Simulation summary

Calculations on TlPt5As (space group P4/mmm, tetragonal) with AM05 yield a cell volume of 114.6 Å³, a number of formula units Z of 1 and a volume per atom of 16.37 Å³. Calculations on WC-type MoC with GGA-PBE yield a cell volume V (2 atoms) of 20.84 Å³. With HSEsol, we obtain for SrInBS4 (space group I222) a unit cell volume (Z = 2) of 310.7 Å³. With Stillinger-Weber (force field), we obtain for ordered Cd0.2Hg0.2Zn0.6Se (space group Imm2, orthorhombic) a cell volume of 494.4 Å³ and a number of atoms in the cell of 20. With EAM (force field), we obtain for Co6WTa (space group P-6m2, hexagonal) a cell volume V of 97.32 Å³, a number of formula units Z of 1 and a volume per atom of 12.16 Å³. Calculations on V3ZnO7 (space group Pnma, orthorhombic) with r2SCAN+U yield a unit cell volume of 535.9 Å³ and a number of atoms in the cell of 44. Calculations on GeF4 (space group I-43m, cubic) with r2SCAN+D4 yield a volume of the conventional unit cell (Z = 2) of 150.7 Å³. Calculations on Ga3InBAs5 (space group R3m, rhombohedral) with PET-MAD-S 1.6 (machine-learned potential) yield a cell volume (hexagonal axes) of 659.1 Å³ and a number of atoms in the cell of 30.